Computed values

PBEsol run on FePt3 (P4/mmm), Zn substituting for Fe, 1 in 8 finished: substitution energy = -0.68 eV
r2SCAN run on tetragonal BaY2In2 (P4/mbm, No. 127) finished: mean Bader charge (Ba) = 1.00 e, mean Bader charge (Y) = 1.30 e, mean Bader charge (In) = -1.80 e
WC run on tetragonal CdHfN2 (I4_1/amd, No. 141) finished: hole mass (harmonic mean over directions) = 0.560 m_e, shear modulus (Hill average) = 92.16 GPa, Young's modulus (Hill average) = 238.1 GPa, elastic constant C11 = 347.0 GPa, elastic constant C12 = 174.3 GPa
r2SCAN+rVV10 shifted to the HSE06 gap run on tetragonal ordered Ba0.75Ca0.25Se (P4/mmm, No. 123) finished: calculated onset above band gap = 0.24 eV, onset of direct absorption at 10 per μm = 3.45 eV, direct absorption at 589 nm = 0.00 per μm, efficiency of an ideal solar cell 0.5 μm thick by direct absorption = 5.3 %